DFT results

Q: What does DFT-r2SCAN give for K2O6PaTe (No. 99)?
A: The states at the Fermi level per eV per atom of its element (Pa 6d) is 0.024, the states at the Fermi level per eV per atom of its element (Pa 5f) is 0.21, the states at the Fermi level per eV per atom of its element (Te 5s) is 0.30, the states at the Fermi level per eV per atom of its element (Te 5p) is 0.089 and the states at the Fermi level per eV per atom of its element (O 2p) is 0.11.